{"formula": "N2O2S2Se", "sg": "C2/c, no. 15", "xc": "PET-OMat-S+D3(BJ) (machine-learned potential)", "lowest zone-center optical phonon frequency (negative if imaginary) [1/cm]": 55.00}
{"formula": "Ag5Ni", "sg": "Cmmm, no. 65", "case": "+1.5% (001) biaxial strain", "xc": "MACE-MPA-0 (machine-learned potential)", "lowest zone-center optical phonon frequency (negative if imaginary) [1/cm]": 78.45}
{"formula": "LaOsSi3", "sg": "I4mm", "case": "-3% biaxial strain in the (001) plane, other dimensions held", "xc": "HSE", "lowest zone-center optical phonon frequency (negative if imaginary) [1/cm]": 137.9}
{"formula": "O4RuTa", "sg": "I41md, no. 109", "xc": "GGA-PBEsol", "remark": "doubtful", "lowest zone-center optical phonon frequency (negative if imaginary) [1/cm]": 129.0}
{"formula": "Ti3Co4Al", "sg": "P4/mmm", "xc": "EAM (force field)", "lowest zone-center optical phonon frequency (negative if imaginary) [1/cm]": -27.91}
{"formula": "Au2CaMg", "sg": "P4/mmm, no. 123", "case": "+1.2% [100]/[001] shear strain", "xc": "HISS", "lowest zone-center optical phonon frequency (negative if imaginary) [1/cm]": 59.08}
{"formula": "Ca2GaGe", "sg": "Amm2", "xc": "PET-MAD-S 1.6 (machine-learned potential)", "lowest zone-center optical phonon frequency (negative if imaginary) [1/cm]": 110.2}
{"formula": "NbRu2Ti", "sg": "P4/mmm, no. 123", "case": "+3.6% [100]/[001] shear strain", "xc": "HSE12", "lowest zone-center optical phonon frequency (negative if imaginary) [1/cm]": 137.6}
{"formula": "Al4Ba2CuPt", "sg": "Amm2, no. 38", "xc": "SevenNet-l3i5 (machine-learned potential)", "lowest zone-center optical phonon frequency (negative if imaginary) [1/cm]": 47.81}
{"formula": "AgCu2SbTe4", "sg": "I-42m", "case": "at 4 GPa", "xc": "r²SCAN", "lowest zone-center optical phonon frequency (negative if imaginary) [1/cm]": 28.15}
{"formula": "CdHg3O4", "sg": "Pm", "case": "+1% biaxial strain in the (010) plane", "xc": "r²SCAN+D3(BJ)", "lowest zone-center optical phonon frequency (negative if imaginary) [1/cm]": 47.66}
{"formula": "CuNiRuTa", "sg": "Pmmm, no. 47", "case": "-0.8% (001) biaxial strain", "xc": "HISS", "lowest zone-center optical phonon frequency (negative if imaginary) [1/cm]": 125.7}
{"formula": "TiSn", "sg": "P63/mmc", "xc": "PET-OMat-S (machine-learned potential)", "lowest zone-center optical phonon frequency (negative if imaginary) [1/cm]": 121.1}
{"formula": "Ba2CdSb2", "sg": "Cmc21, no. 36", "xc": "GGA-PBEsol", "lowest zone-center optical phonon frequency (negative if imaginary) [1/cm]": 47.25}
{"formula": "GaOsTl", "sg": "I4mm, no. 107", "xc": "PET-OMat-S (machine-learned potential)", "lowest zone-center optical phonon frequency (negative if imaginary) [1/cm]": 54.78}
{"formula": "BaSrGa4S4Se4", "sg": "C222", "case": "at 4 GPa", "xc": "GGA-PBEsol", "lowest zone-center optical phonon frequency (negative if imaginary) [1/cm]": 26.02}
{"formula": "AlFe8", "sg": "I4/mmm, no. 139", "xc": "PET-OMat-S (machine-learned potential)", "lowest zone-center optical phonon frequency (negative if imaginary) [1/cm]": 127.1}
{"formula": "As4Hg2SiSn", "sg": "I-4, no. 82", "xc": "LDA", "lowest zone-center optical phonon frequency (negative if imaginary) [1/cm]": 26.07}
{"formula": "Sb2AlNAs2", "sg": "P3m1", "xc": "GGA-PBEsol", "lowest zone-center optical phonon frequency (negative if imaginary) [1/cm]": 18.23}
{"formula": "AsBiLu2O8", "sg": "C2, no. 5", "xc": "SevenNet-0 (machine-learned potential)", "lowest zone-center optical phonon frequency (negative if imaginary) [1/cm]": 62.73}
{"formula": "AgCoHf4", "sg": "P4/mmm, no. 123", "xc": "r²SCAN", "lowest zone-center optical phonon frequency (negative if imaginary) [1/cm]": 57.35}
{"formula": "HgZnS2", "sg": "P3m1", "xc": "PET-OMAD-S (machine-learned potential)", "lowest zone-center optical phonon frequency (negative if imaginary) [1/cm]": 22.20}
{"formula": "Li4RaSb2", "sg": "R-3m, no. 166", "xc": "PET-MAD-S 1.6 (machine-learned potential)", "lowest zone-center optical phonon frequency (negative if imaginary) [1/cm]": 45.11}
{"formula": "Ir2Y2Zn", "sg": "Immm, no. 71", "xc": "GGA-PBEsol", "lowest zone-center optical phonon frequency (negative if imaginary) [1/cm]": 90.75, "electron-phonon coupling strength λ": 0.373, "mean free path of electrons at 300 K [nm]": 7.063}